Calculated properties

PbMg (P63/mmc) was studied in r2SCAN, where its volume of the conventional unit cell equals 111.1 Å³ and its number of atoms in the cell equals 4.

Within r2SCAN, SrRhZn (Pnma) is found to have a unit-cell volume (Z = 4) of 252.7 Å³ and a volume per atom of 21.06 Å³.

AlSiP (P3m1) was studied in r2SCAN+rVV10, where its unit-cell volume (6 atoms) equals 122.6 Å³.

Ta2BaO6 (P4/mmm) was studied in MACE-MPA-0 (machine-learned potential), where its conventional cell volume (Z = 1) equals 131.3 Å³.

Within Stillinger-Weber (force field), Zn4Hg4S5Se3 (Cm) is found to have a unit-cell volume of 752.9 Å³ and a number of atoms in the cell of 32.

Within LDA, Al3In2As5 (I-4m2) is found to have a volume of the unit cell (20 atoms) of 484.6 Å³.

CrNiAg2F7 weberite was studied in r2SCAN+U, where its cell volume V (Z = 4) equals 573.3 Å³.

Within r2SCAN, Ta3Hf2Nb3C8 (P2/m) is found to have a conventional cell volume (16 atoms) of 183.3 Å³ and a volume per atom of 11.46 Å³.